Computed values

rhombohedral ScHf3TaC5 (space group R-3m) by DFT (r2SCAN) -> mass density 11.15 g cm⁻³, signed distance to the hull of all other phases (positive above) 91 meV/atom, atomisation energy per atom 7.81 eV atom⁻¹, DOS at the Fermi level 0.19 per eV per atom
Ta9Sn2C6 (space group P-31m) by DFT (r2SCAN) -> mass density 13.01 g cm⁻³, signed distance to the hull of all other phases (positive above) 200 meV/atom, atomisation energy per atom 7.71 eV atom⁻¹, DOS at the Fermi level 0.48 per eV per atom
monoclinic K2YBiTe4 (space group P2/m) by r2SCAN+rVV10 -> mass density 5.15 g cm⁻³, signed distance to the hull of all other phases (positive above) 4 meV/atom, atomisation energy per atom 3.54 eV atom⁻¹
tetragonal Zn8S3Se4Te (space group P4/mmm) by DFT (r2SCAN) -> mass density 5.911 g cm⁻³, mean distance to the closest neighbouring atom 2.534 Å, unit-cell parameter a 3.745 Å, c-axis length 21.29 Å, mean distance d_avg of the 6 nearest atoms from the Zn site 2.653 Å
Sr2DyTaO6 (space group P21/c) by DFT (r2SCAN) -> mass density 7.24 g cm⁻³, signed distance to the hull of all other phases (positive above) -43 meV/atom
Nb4FeP (space group P4/nbm) by DFT (r2SCAN) -> mass density 8.05 g cm⁻³, signed distance to the hull of all other phases (positive above) -10 meV/atom, atomisation energy per atom 6.13 eV atom⁻¹, DOS at the Fermi level 0.64 per eV per atom
orthorhombic potassium cuprate(III) (space group Cmcm) by DFT (r2SCAN) -> mass density 3.24 g cm⁻³, signed distance to the hull of all other phases (positive above) -81 meV/atom, atomisation energy per atom 3.77 eV atom⁻¹
cubic yttrium zirconate (space group Fd-3m) by r2SCAN+rVV10 -> mass density 5.47 g cm⁻³, signed distance to the hull of all other phases (positive above) 56 meV/atom, atomisation energy per atom 7.53 eV atom⁻¹
orthorhombic calcium titanate by DFT (r2SCAN) -> mass density 4.05 g cm⁻³, atomisation energy per atom 6.51 eV atom⁻¹; vs measured: density 4.1 g/cm³ (293 K)
Co67B28C5 metallic glass (at.%) by DFT (r2SCAN) (remark: a learned potential made the glass) -> ρ 7.94 g cm⁻³
tetragonal SrCaSb (space group I4/mmm) by r2SCAN+rVV10 -> mass density 4.05 g cm⁻³, signed distance to the hull of all other phases (positive above) -45 meV/atom, atomisation energy per atom 3.44 eV atom⁻¹
tetragonal Ba6SrBi3F8 (space group P4mm) by r2SCAN+rVV10 -> mass density 6.07 g cm⁻³, signed distance to the hull of all other phases (positive above) 21 meV/atom, atomisation energy per atom 4.84 eV atom⁻¹, DOS at the Fermi level 0.15 per eV per atom
monoclinic Ti3Pd4Zn4 (space group C2/m) by DFT (r2SCAN) -> mass density 8.20 g cm⁻³, signed distance to the hull of all other phases (positive above) 162 meV/atom, atomisation energy per atom 3.68 eV atom⁻¹, DOS at the Fermi level 0.40 per eV per atom
Hf8V (space group I4/mmm) by DFT-PBEsol -> mass density 13.36 g cm⁻³, mean distance to the closest neighbouring atom 2.908 Å, unit-cell parameter a 10.85 Å, c-axis length 3.122 Å, mean radius of the first coordination shell around the hafnium site 3.126 Å
hexagonal PdAuO2 (space group P6_3/mmc) by DFT (r2SCAN) -> mass density 10.3 g cm⁻³
triclinic SrCo2(AsO4)2 (space group P-1) by r2SCAN+U -> mass density 4.81 g cm⁻³, signed distance to the hull of all other phases (positive above) -10 meV/atom